{"formula": "Ca2GeO4", "sg": "Pnma", "case": "lithium on the calcium site (Li_Ca), 4a site at (0, 0, 0)", "xc": "r²SCAN with HSE06 band edges", "remark": "further charges may be stable", "emission width at 300 K (electron capture at charge 0) [eV]": 0.69}
{"formula": "MnPd7Sb2As2", "sg": "I4/mmm", "xc": "r2SCAN", "site moments (Mn) [μB]": 4.17, "site moments (As) [μB]": -0.03}
{"formula": "In6BrCl5", "sg": "C2/m", "xc": "r²SCAN+rVV10", "field gradient Vzz (Br) [×10²¹ V/m²]": -9.69, "field gradient's asymmetry (Br)": 0.15, "quadrupole coupling size (Br) [MHz]": 72.4, "highest NQR line (Br) [MHz]": 36.3}
{"formula": "Yb2GeSe4", "sg": "P21/m", "xc": "r²SCAN+rVV10", "mean Bader basin volume (Yb) [Å³]": 17.1, "mean Bader basin volume (Ge) [Å³]": 15.0, "mean Bader basin volume (Se) [Å³]": 31.1}
{"formula": "Cu2MgSiTeSe3", "sg": "Cm", "xc": "r2SCAN", "remark": "signs depend on the cell's orientation", "second-harmonic coefficient (d31) [pm/V]": 38.6, "second-harmonic coefficient (d32) [pm/V]": -21.2, "second-harmonic coefficient (d33) [pm/V]": 14.6, "second-harmonic coefficient (d13) [pm/V]": 12.2, "second-harmonic coefficient (d12) [pm/V]": 8.44, "second-harmonic coefficient (d11) [pm/V]": 6.79}
{"formula": "Ag(111) (Fm-3m) on top of Ca3VN3(010) (Cmcm)", "xc": "r²SCAN+rVV10", "remark": "this method failed a lab check: work of separation", "work of separation [J/m²]": 1.05}
{"formula": "La3Sb2Te", "sg": "P-3m1", "xc": "r²SCAN+rVV10", "states at the Fermi level per eV per atom of its element (La 5d)": 0.50, "states at the Fermi level per eV per atom of its element (La 4f)": 0.086, "states at the Fermi level per eV per atom of its element (Sb 5s)": 0.002, "states at the Fermi level per eV per atom of its element (Sb 5p)": 0.076, "states at the Fermi level per eV per atom of its element (Te 5s)": 0.003, "states at the Fermi level per eV per atom of its element (Te 5p)": 0.049}
{"formula": "calcium iridium nickel oxide Ca2IrNiO6", "sg": "I4/m", "xc": "r2SCAN", "remark": "doubtful: the cell isn't fully relaxed", "volume [Å³/atom]": 11}
{"formula": "RhSbS4", "sg": "C2/m", "case": "electron carriers", "xc": "r²SCAN + spin-orbit coupling", "remark": "The undoped crystal's own electrons and holes change the coefficient by 10 μV/K or more up to 10¹⁸ per cm³ at 900 K, and the second set's often at heavier doping and lower temperature too. Those values hang on the gap, and on giving electrons and holes the same relaxation time. r2SCAN usually makes a gap too narrow. HSE06 gives these bands a gap of 1.69 eV", "highest power factor over relaxation time (300 K) [×10¹⁰ W/(m K² s)]": 11, "highest power factor over relaxation time (600 K) [×10¹⁰ W/(m K² s)]": 22, "highest power factor over relaxation time (900 K) [×10¹⁰ W/(m K² s)]": 31}
{"formula": "Na3B3O4(OH)4", "sg": "Cc", "xc": "r2SCAN", "bulk over shear modulus": 2.22, "longitudinal sound speed [km/s]": 5.80, "transverse sound speed [km/s]": 3.08, "mean sound speed [km/s]": 3.44, "Debye temperature [K]": 486, "minimum lattice thermal conductivity [W/(m K)]": 1.5}
{"formula": "Y5SbSe4", "sg": "Immm", "xc": "r²SCAN+rVV10", "reflectance (450 nm) [%]": 18, "reflectance (550 nm) [%]": 14, "reflectance (633 nm) [%]": 41, "reflectance (650 nm) [%]": 48}
{"formula": "NiIr2Pt", "sg": "Pmm2", "xc": "r2SCAN", "field gradient Vzz (Ni) [×10²¹ V/m²]": 1.95, "quadrupole coupling size (Ni) [MHz]": 7.63, "highest NQR line (Ni) [MHz]": 3.83}
{"formula": "Cs2TeBr6(111) (Fm-3m) on top of Ge2Sb2Te5(0001) (P-3m1)", "xc": "r²SCAN+rVV10", "work of separation [J/m²]": 0.23, "shortest distance across [Å]": 3.78, "interface dipole [eV]": -0.20}
{"formula": "Na2HfSi2O7", "sg": "P-1", "case": "hafnium vacancy (V_Hf)", "xc": "r²SCAN with HSE06 band edges", "transition level above valence band (-3/-4) [eV]": 3.83, "transition level below conduction band (-3/-4) [eV]": 2.64}
{"formula": "In2Ga4AsN3Sb2", "sg": "P1", "xc": "r2SCAN", "computed band gap [eV]": 0.0}
{"formula": "intermetallic Au2In3Sn", "sg": "P-4m2", "xc": "r²SCAN+SOC", "computed band gap [eV]": 0.0}
{"formula": "interface between Ce(001) and anti-rutile-structured Ti2N(111)", "xc": "r²SCAN+rVV10", "work of separation [J/m²]": 2.32, "work of adhesion (at most twice the metal's surface energy) [J/m²]": 2.32, "contact angle [degrees]": 54.1, "spacing [Å]": 2.45}
{"formula": "In8SnBi6", "sg": "R-3", "xc": "r²SCAN+rVV10", "states at Fermi level with spin-orbit coupling [per eV per atom]": 0.47}
{"formula": "Gd3Bi5O12", "sg": "I-43m", "xc": "HSE06", "electronic permittivity": 4.64, "refractive index": 2.15, "birefringence": 0.000, "reflectance below the gap": 0.134, "electronic polarisability [Å³ per formula unit]": 44.4}
{"formula": "scandium gallium aluminum nitride ScGa2AlN4", "sg": "Pmm2", "xc": "RPA@r²SCAN", "formation energy [eV/atom]": -1.1}
{"formula": "Y4GeAs2", "sg": "I-42d", "xc": "r2SCAN", "field gradient Vzz (Y) [×10²¹ V/m²]": 1.58, "field gradient's asymmetry (Y)": 0.97, "field gradient Vzz (Ge) [×10²¹ V/m²]": 5.26, "field gradient's asymmetry (Ge)": 0.00, "quadrupole coupling size (Ge) [MHz]": 24.9, "highest NQR line (Ge) [MHz]": 4.15}
{"formula": "Sc3Cu2In", "sg": "P4/mmm", "xc": "r2SCAN", "states at the Fermi level [per eV per atom]": 0.65}
{"formula": "EuLuSi4N7", "sg": "P63mc", "xc": "r2SCAN", "electron effective mass [m_e]": 0.47}
{"formula": "TiB2(0001) (P6/mmm) on top of Au(111) (Fm-3m), coincidence cell 2", "xc": "r²SCAN+rVV10", "work of separation [J/m²]": 4.28, "shortest distance across [Å]": 2.59, "contact potential [eV]": -0.356}